Calculated properties

crystal, symmetry, functional, result
IrO2 (iridium(IV) oxide), "P4_2/mnm, tetragonal", "PET-MAD (a learned potential that was trained on r2SCAN), at its own relaxed structure and not DFT's", volume of the conventional unit cell 63.84 Å³; number of formula units Z 2
Pd5Bi, P-62m, r²SCAN, volume of the conventional unit cell (Z = 1) 98.28 Å³
AgCuBr6, P312, vdW-DF2, volume of the conventional unit cell 229.6 Å³; number of atoms in the cell 8
β-Si3N4, P63/m, r2SCAN+SOC, volume of the conventional unit cell (Z = 2) 145.6 Å³
O9Sn2Sr3Zr, "P4/mmm, tetragonal", r²SCAN, volume of the conventional unit cell 206.2 Å³; number of formula units Z 1
SiC (carborundum), "P-6m2, hexagonal", GFN1-xTB (tight binding), volume of the conventional unit cell (4 atoms) 63.89 Å³; volume per atom 15.97 Å³
Nb2Mn3Pt, P63/mmc, r²SCAN, volume of the conventional unit cell (Z = 2) 182.8 Å³
Ag2AlCdGaS8Zn3, "P1, triclinic", BLYP+D3, volume of the conventional unit cell 336.4 Å³; number of formula units Z 1
alpha-quartz germanium(IV) oxide, -, OFR2, volume of the conventional unit cell (Z = 3) 118.8 Å³; volume per atom 13.20 Å³
As2RhSc6, "P-62m, hexagonal", r²SCAN, volume of the conventional unit cell (Z = 1) 181.3 Å³
Ni2TeY2, "P-6m2, hexagonal", r²SCAN, volume of the conventional unit cell 110.9 Å³; number of atoms in the cell 5
Ag5O4P, "Pmn2_1, orthorhombic", r2SCAN+rVV10, volume of the conventional unit cell 543.2 Å³; number of formula units Z 4; volume per atom 13.58 Å³
Au6InSn3, "Cmc2_1, orthorhombic", r²SCAN, volume of the conventional unit cell 855.5 Å³; number of formula units Z 4; volume per atom 21.39 Å³
BrH4ILiNaO2, "Pm, monoclinic", GGA-PBEsol, volume of the conventional unit cell (10 atoms) 154.3 Å³; volume per atom 15.43 Å³
half-Heusler FeSbTi, -, r²SCAN, volume of the conventional unit cell (12 atoms) 215.8 Å³; volume per atom 17.98 Å³
AgO8P3, "C2/m, monoclinic", GGA-PBEsol, volume of the conventional unit cell (Z = 2) 294.0 Å³
orthorhombic zinc monoarsenide, -, optB86b-vdW, volume of the conventional unit cell 313.1 Å³; number of atoms in the cell 16
AuEuGe2Si, "Cmmm, orthorhombic", PBE+U, volume of the conventional unit cell (Z = 4) 439.2 Å³
Li2MgO2, "Ibca, orthorhombic", r²SCAN, volume of the conventional unit cell (80 atoms) 797.6 Å³
As2SiSr, "I-42d, tetragonal", r²SCAN, volume of the conventional unit cell 407.4 Å³; number of formula units Z 4; volume per atom 25.46 Å³
spinel CdEr2S4, -, r2SCANh, volume of the conventional unit cell 1384 Å³; number of atoms in the cell 56
GeO8TiZr2, "Cmmm, orthorhombic", r²SCAN, volume of the conventional unit cell 272.6 Å³; number of formula units Z 2
Al3Mn2, "I4/mmm, tetragonal", r²SCAN, volume of the conventional unit cell 141.9 Å³; number of formula units Z 2
B2MnV, "Amm2, orthorhombic", r²SCAN, volume of the conventional unit cell (Z = 2) 70.32 Å³
Mo2Ti, "I4/mmm, tetragonal", r²SCAN, volume of the conventional unit cell (Z = 2) 94.18 Å³; volume per atom 15.70 Å³
Ga3InO6, "R3, rhombohedral", SevenNet-l3i5 (machine-learned potential), volume of the conventional unit cell (hexagonal axes) 324.3 Å³; number of formula units Z 3
PPd4PtSn, "P4/nmm, tetragonal", r²SCAN, volume of the conventional unit cell (Z = 2) 219.7 Å³
alpha-scandium, -, PBE0, volume of the conventional unit cell (2 atoms) 50.06 Å³; volume per atom 25.03 Å³
BaFGaO4Pb2, "I4/mcm, tetragonal", r²SCAN, volume of the conventional unit cell (36 atoms) 563.3 Å³
As3I3P2Ti2, "Cm, monoclinic", PBE+D3(BJ), volume of the conventional unit cell 486.0 Å³; number of formula units Z 2
RhPdIn2, Fm-3m, r²SCAN, volume of the conventional unit cell 271.0 Å³; number of formula units Z 4; volume per atom 16.94 Å³
Ru, Fm-3m, r²SCAN, volume of the conventional unit cell 54.23 Å³; number of atoms in the cell 4